First-principles data

r²SCAN gives In2MoTeO8 [Cmmm, No. 65] a sunlight absorbed by an opaque piece of 71 %, a daylight through a 10 nm film of 89 %, a width of hyperbolic range of 0.90 eV and a mean interband ε2 from 800 to 2500 nm of 7.3.

r2SCAN with HSE06 band edges predicts that a N atom occupying an O lattice site in praseodymium indate perovskite (8d site (0.2, 0.56, 0.69)) (remark: further charges may be stable) has a zero phonon line (electron capture at charge 0) of 2.26 eV, a relaxation energy (electron capture at charge 0) of 0.98 eV, a mean phonon energy (electron capture at charge 0) of 46 meV, a lower bound on the Huang Rhys factor (electron capture at charge 0) of 21.1, a classical barrier to nonradiative capture (electron capture at charge 0) of 0.42 eV and an emission peak if radiative (electron capture at charge 0) of 1.28 eV.

HSE predicts that interstitial Al in kyanite-type Al2GeO5 [P-1, No. 2] (remark: further charges may be stable) has a transition level above valence band (+3/+2) of 2.74 eV, a transition level below conduction band (+3/+2) of 3.30 eV, a transition level above valence band (+2/+1) of 3.61 eV, a transition level below conduction band (+2/+1) of 2.43 eV, a transition level above valence band (+1/0) of 5.96 eV and a transition level below conduction band (+1/0) of 0.08 eV.

r2SCAN+rVV10 predicts that C12H14O4Zn [Cc] has an energy above hull of 95 meV/atom, a cohesive energy of 4.87 eV/atom and a density of 1.84 g/cm³.

GGA-PBEsol predicts that Rb2Li4PSb [Pmm2] has a lowest optical phonon at the zone centre (negative if imaginary) of 39.60 cm⁻¹.

r²SCAN gives K2TlGaO4 [I-4, No. 82] an electron mass (in the ab plane) of 0.48 m_e and an electron mass (along c) of 0.42 m_e.

r²SCAN gives CaScGe2 [Amm2] an elastic constant (C44) of 42.1 GPa, an elastic constant (C55) of 36.7 GPa and an elastic constant (C66) of 71.1 GPa.

GGA-PBEsol gives a La4CuZn(110) slab [P4/mmm, No. 123] (film 7.9 angstroms in thickness) a work function of 2.9 eV.

r²SCAN gives Ca substituting for Ba in Ba2LaRuO6 [R-3] (1 in 6) (remark: not the ground state; doubtful: a label or description may not fit the structure that was computed) a mean distance from the doped site to its 9 nearest neighbours of 2.770 Å.

r²SCAN gives Y2UPuO8 [Pmmm, No. 47] a theoretical least direct gap of 0.74 eV.

r2SCAN + spin-orbit coupling gives holes in ScAlCO [P63mc] a highest power factor over relaxation time (300 K) of 12 ×10¹⁰ W/(m K² s), a highest power factor over relaxation time (600 K) of 35 ×10¹⁰ W/(m K² s) and a highest power factor over relaxation time (900 K) of 58 ×10¹⁰ W/(m K² s).

r2SCAN+U and PBEsol+U gives cobalt metastannate [R3c, No. 161] (remark: signs depend on the cell's orientation) a piezoelectric strain coefficient (d15) of 1.2 pC/N, a piezoelectric strain coefficient (d22) of 0.4 pC/N, a piezoelectric strain coefficient (d31) of -0.3 pC/N and a piezoelectric strain coefficient (d33) of -1.4 pC/N.

r2SCAN+U predicts that CoMnV4O12 [P1, No. 1] has a volume of 14 Å³/atom.

r2SCAN+rVV10 predicts that Pmmn CuTe(001) on P-3m1 Mg3Sb2(0001) (remark: this method failed a lab check: work of separation) has a work of separation of 0.500 J/m².

r2SCAN+U predicts that LaUO2Cl2 [P4mm, No. 99] has a mean electron effective mass of 1.30 m_e.

HISS gives a MgPbSnSe3(11-20) slab [P3m1, No. 156] (film 6.2 angstroms in thickness) a theoretical smallest direct gap of 1.125 eV.